First-principles data

Q: What does r²SCAN give for LaAlF6 [Fm-3m]?
A: The unit cell volume (32 atoms) is 567.7 Å³.

Q: What does r²SCAN give for TiCuHg2 [F-43m]?
A: The unit cell volume is 279.4 Å³ and the number of atoms in the cell is 16.

Task: estimate the PET-OMAD-S (machine-learned potential) result for InGaN2 [I-42d].
Answer: unit cell volume 212.8 Å³, number of formula units Z 4 and volume per atom 13.30 Å³

Task: estimate the GGA-PBEsol result for AlGaSe5 [I-4].
Answer: unit cell volume 332.6 Å³ and number of atoms in the cell 14

Q: What does GGA-PBEsol give for BaVRuO6 [P312] (remark: not the ground state)?
A: The unit cell volume (9 atoms) is 127.3 Å³.

Task: estimate the r²SCAN result for Ba2AgOsO6 [I4/m].
Answer: unit cell volume (Z = 2) 297.2 Å³

Q: What does rigid-ion Morse (force field) give for ZrTiO4 [C2/m]?
A: The unit cell volume (24 atoms) is 312.2 Å³ and the volume per atom is 13.01 Å³.

Q: What does GGA-PBEsol give for TaWAs4 [Cmmm]?
A: The unit cell volume (Z = 2) is 192.7 Å³ and the volume per atom is 16.06 Å³.

Task: estimate the GGA-PBEsol result for HfN [P63/mmc].
Answer: unit cell volume 45.75 Å³ and number of formula units Z 2

Q: What does GFN1-xTB (tight binding) give for ScB7N8 [Amm2]?
A: The unit cell volume is 273.6 Å³, the number of formula units Z is 2 and the volume per atom is 8.551 Å³.

Q: What does HSE give for Zr4C2PSe [P-6m2]?
A: The unit cell volume (8 atoms) is 127.3 Å³.

Task: estimate the r2SCAN+rVV10 result for CsNpTe2 [P63/mmc].
Answer: unit cell volume (8 atoms) 327.4 Å³ and volume per atom 40.93 Å³

Q: What does r²SCAN give for Ba2CaOsO6 [Fm-3m]?
A: The unit cell volume (40 atoms) is 585.2 Å³.

Q: What does r2SCAN+rVV10 give for BaTiS3 [P63mc]?
A: The unit cell volume is 229.4 Å³ and the number of atoms in the cell is 10.

Q: What does r²SCAN give for CoGa2 [P4/mmm]?
A: The unit cell volume (3 atoms) is 43.75 Å³.

Task: estimate the r²SCAN result for ScZr3Co4 [Pmmm].
Answer: unit cell volume 130.5 Å³ and number of atoms in the cell 8